Simulation summary

Co₄Ag₂AlSn (space group P4/mmm), (1,1) superlattice | PBEsol+DMFT | maximum PM-phase persistent d-shell moment: 0.529 μ_B | largest equal-time local magnetic moment of any d shell: 1.470 μ_B | effective mass enhancement: 2.030
NbZrCN (space group R3m) | PBEsol+DMFT | maximum PM-phase persistent d-shell moment: 0.077 μ_B | largest equal-time local magnetic moment of any d shell: 1.641 μ_B | effective mass enhancement: 1.058
hexagonal tricobalt nitride, -2.25% biaxial strain in (112̄0), no Poisson relaxation | PBEsol+DMFT | maximum PM-phase persistent d-shell moment: 0.440 μ_B | largest equal-time local magnetic moment of any d shell: 1.528 μ_B | effective mass enhancement: 1.901
FeRhPt₄ (space group Amm2) | PBEsol+DMFT | maximum PM-phase persistent d-shell moment: 2.874 μ_B | largest equal-time local magnetic moment of any d shell: 3.030 μ_B
Co₄Ni₃ (space group P6₃/m) | PBEsol+DMFT | maximum PM-phase persistent d-shell moment: 0.879 μ_B | largest equal-time local magnetic moment of any d shell: 1.641 μ_B | effective mass enhancement: 2.241
ScZr₄TiPb₄ (space group P4/m) | PBEsol+DMFT | maximum PM-phase persistent d-shell moment: 0.544 μ_B | largest equal-time local magnetic moment of any d shell: 1.740 μ_B | effective mass enhancement: 1.115
(100)-oriented Pt₈Ni surface (space group I4/mmm), t_film = 4.1 Å | PBEsol+DMFT | maximum PM-phase persistent d-shell moment: 0.640 μ_B | largest equal-time local magnetic moment of any d shell: 1.060 μ_B
Ta₄Rh (space group I4/m) | PBEsol+DMFT | maximum PM-phase persistent d-shell moment: 0.030 μ_B | largest equal-time local magnetic moment of any d shell: 1.272 μ_B | effective mass enhancement: 1.018
CaTiF₅ (space group C2/c) | PBEsol+DMFT | maximum PM-phase persistent d-shell moment: 0.983 μ_B | largest equal-time local magnetic moment of any d shell: 1.216 μ_B
V₃CrPt₁₂ (space group Im3̄m) | PBEsol+DMFT | maximum PM-phase persistent d-shell moment: 4.036 μ_B | largest equal-time local magnetic moment of any d shell: 4.168 μ_B
ZrRuIrAl (space group F4̄3m) | PBEsol+DMFT | maximum PM-phase persistent d-shell moment: 0.000 μ_B | largest equal-time local magnetic moment of any d shell: 1.415 μ_B
SrCaCo4C4 (space group I422) | PBEsol+DMFT | maximum PM-phase persistent d-shell moment: 0.135 μ_B | largest equal-time local magnetic moment of any d shell: 1.410 μ_B | effective mass enhancement: 1.214
vanadium aluminum carbide (space group R3̄m) | PBEsol+DMFT | maximum PM-phase persistent d-shell moment: 0.232 μ_B | largest equal-time local magnetic moment of any d shell: 1.804 μ_B | effective mass enhancement: 1.253
SrIrNiZn, (11-20) film, thickness ≈ 8 Å, Pt substituted for the outermost Ir | PBEsol+DMFT | maximum PM-phase persistent d-shell moment: 0.190 μ_B | largest equal-time local magnetic moment of any d shell: 0.979 μ_B | effective mass enhancement: 1.349
Fe₃Ga₂ (space group R3̄m) | PBEsol+DMFT | maximum PM-phase persistent d-shell moment: 1.601 μ_B | largest equal-time local magnetic moment of any d shell: 2.231 μ_B
MnPd₂ (space group Pnma) | PBEsol+DMFT | maximum PM-phase persistent d-shell moment: 4.006 μ_B | largest equal-time local magnetic moment of any d shell: 4.093 μ_B
NiIn4Ag (space group P4/mmm), +0.5% biaxial strain in the (001) plane | PBEsol+DMFT | maximum PM-phase persistent d-shell moment: 0.046 μ_B | largest equal-time local magnetic moment of any d shell: 0.925 μ_B | effective mass enhancement: 1.101
CoNiAl₂ (space group Fm3̄m), keeping the NiAgAl₂ lattice | PBEsol+DMFT | maximum PM-phase persistent d-shell moment: 0.556 μ_B | largest equal-time local magnetic moment of any d shell: 1.437 μ_B | effective mass enhancement: 1.858
titanium monosulfide (space group Pnma), keeping the TiSe lattice | PBEsol+DMFT | maximum PM-phase persistent d-shell moment: 0.251 μ_B | largest equal-time local magnetic moment of any d shell: 1.613 μ_B | effective mass enhancement: 1.359
Fe₂Al (space group I4/mmm) | PBEsol+DMFT | maximum PM-phase persistent d-shell moment: 1.116 μ_B | largest equal-time local magnetic moment of any d shell: 2.014 μ_B | effective mass enhancement: 2.845
Mn₇P₄ (space group P6̄m2) | PBEsol+DMFT | maximum PM-phase persistent d-shell moment: 3.671 μ_B | largest equal-time local magnetic moment of any d shell: 3.804 μ_B
C54 titanium digermanide | PBEsol+DMFT | maximum PM-phase persistent d-shell moment: 0.063 μ_B | largest equal-time local magnetic moment of any d shell: 1.637 μ_B | effective mass enhancement: 1.117
L12 Fe₃Ge | PBEsol+DMFT | maximum PM-phase persistent d-shell moment: 1.747 μ_B | largest equal-time local magnetic moment of any d shell: 2.305 μ_B | effective mass enhancement: 4.663
Mo₃S₃SeTe₂ (space group Cm) | PBEsol+DMFT | maximum PM-phase persistent d-shell moment: 0.031 μ_B | largest equal-time local magnetic moment of any d shell: 1.751 μ_B